DFT results

With DFT-PBE, we obtain for Ba$_{2}$SbI (No. 123) a conventional cell volume (Z = 1) of 180.7 Å³. Calculations on SnGe2SiO8 (P3m1) with rigid-ion Morse (force field) yield a conventional cell volume of 259.6 Å³ and a number of formula units Z of 1. With r2SCAN+rVV10, we obtain for La4O4Te3Br4 (P2) a conventional cell volume (15 atoms) of 412.0 Å³ and a volume per atom of 27.47 Å³. Calculations on CaMn$_{2}$Si$_{2}$ (No. 139) with DFT-PBE yield a conventional cell volume of 162.0 Å³, a number of atoms in the cell of 10 and a volume per atom of 16.20 Å³. With DFT-HSE06, we obtain for ScNi4Ga (F-43m) a conventional cell volume (24 atoms) of 302.3 Å³. Calculations on Sr3V2O8 (R-3m) with DFT-r2SCAN yield a conventional cell volume (hexagonal axes, 39 atoms) of 548.3 Å³. With optB88-vdW, we obtain for In$_{5}$GaAs$_{2}$Sb$_{4}$ (No. 8) a conventional cell volume of 804.5 Å³ and a number of formula units Z of 2. With HISS, we obtain for Li$_{2}$BeSiTe$_{4}$ (No. 82) a conventional cell volume of 433.6 Å³, a number of atoms in the cell of 16 and a volume per atom of 27.10 Å³. With r2SCAN+rVV10, we obtain for B2 ScPt a conventional cell volume of 35.04 Å³, a number of formula units Z of 1 and a volume per atom of 17.52 Å³. Calculations on HfZr$_{3}$O$_{8}$ (No. 15) with MACE-MPA-0 (machine-learned potential) yield a conventional cell volume of 559.5 Å³, a number of formula units Z of 4 and a volume per atom of 11.66 Å³. With MACE-MPA-0 (machine-learned potential), we obtain for Si$_{3}$C$_{2}$Ge (No. 119) a conventional cell volume of 159.7 Å³, a number of formula units Z of 2 and a volume per atom of 13.31 Å³. With HSEsol, we obtain for Mg2GeSe4 (Pnma) a conventional cell volume (Z = 4) of 655.2 Å³ and a volume per atom of 23.40 Å³. With r2SCAN+rVV10, we obtain for Sr$_{2}$Sc$_{2}$(B$_{2}$O$_{5}$)(BO$_{3}$)$_{2}$ (No. 2) a conventional cell volume (19 atoms) of 217.9 Å³ and a volume per atom of 11.47 Å³. With DFT-r2SCAN, we obtain for Sr$_{2}$Ag$_{4}$Zn$_{3}$Al (No. 115) a conventional cell volume of 217.6 Å³ and a number of atoms in the cell of 10. With PET-MAD-S 1.6 (machine-learned potential), we obtain for Sc$_{2}$GaAlN$_{4}$ (No. 139) a conventional cell volume of 325.9 Å³ and a number of formula units Z of 4. With DFT-r2SCAN, we obtain for ScCr2Te4 (C2/m) a conventional cell volume of 374.5 Å³ and a number of formula units Z of 2. Calculations on BeSO$_{4}$ (No. 82) with r2SCAN+rVV10 yield a conventional cell volume of 135.1 Å³ and a number of formula units Z of 2. Calculations on Ag$_{2}$GaBTe$_{2}$Se$_{2}$ (No. 5) with PBEsol+D3 yield a conventional cell volume (16 atoms) of 380.4 Å³. With DFT-r2SCAN, we obtain for HfMoN$_{2}$ (No. 187) a conventional cell volume of 50.24 Å³ and a number of formula units Z of 1. Calculations on InGaPAs (No. 160) with DFT-r2SCAN yield a conventional cell volume (hexagonal axes, 12 atoms) of 291.7 Å³. Calculations on TiGeSi (No. 22) with PET-OMat-S (machine-learned potential) yield a conventional cell volume (Z = 8) of 363.9 Å³. Calculations on Fe2Au5As3 (Pmn21) with r2SCAN+rVV10 yield a conventional cell volume (60 atoms) of 970.8 Å³. With DFT-r2SCAN, we obtain for LaTaO$_{4}$ (No. 36) a conventional cell volume (24 atoms) of 328.3 Å³. With DFT-r2SCAN, we obtain for fergusonite LuTaO$_{4}$ (No. 15) a conventional cell volume (24 atoms) of 283.9 Å³ and a volume per atom of 11.83 Å³. With r2SCAN+D3(BJ), we obtain for Cs2TeO3 (P321) a conventional cell volume (12 atoms) of 312.1 Å³. With DFT-r2SCAN, we obtain for CuNiGe$_{4}$ (No. 166) a conventional cell volume (hexagonal axes) of 289.2 Å³ and a number of formula units Z of 3. Calculations on α-GeSe with rev-vdW-DF2 yield a conventional cell volume (8 atoms) of 187.2 Å³. With r2SCAN+rVV10, we obtain for Lu$_{4}$Ni$_{2}$C$_{4}$N (No. 25) a conventional cell volume (11 atoms) of 138.9 Å³. Calculations on InS (No. 160) with r2SCAN+rVV10 yield a conventional cell volume (hexagonal axes, 12 atoms) of 279.0 Å³ and a volume per atom of 23.25 Å³. With SevenNet-0 (machine-learned potential), we obtain for SiO2 (Cc) a conventional cell volume of 380.3 Å³ and a number of formula units Z of 8. With DFT-r2SCAN, we obtain for Cu$_{2}$YBiO$_{6}$ (No. 146) (remark: doubtful) a conventional cell volume (hexagonal axes) of 336.1 Å³, a number of atoms in the cell of 30 and a volume per atom of 11.20 Å³. With SOGGA, we obtain for Co2PtCu (Pmmm) a conventional cell volume (4 atoms) of 47.38 Å³ and a volume per atom of 11.85 Å³.